- dibarium ferrite in Amm2: r2SCAN conventional cell volume 265.3 Å³, number of formula units Z 2
- Lu₂SiS in R-3m: r2SCAN+SOC unit cell volume (hexagonal axes, 12 atoms) 257.0 Å³, volume per atom 21.42 Å³
- BiBaSe₃ in C2/m: LDA cell volume 656.6 Å³, number of formula units Z 4
- HfInTlF₆ in P4₂nm: r2SCAN cell volume 374.9 Å³, number of formula units Z 2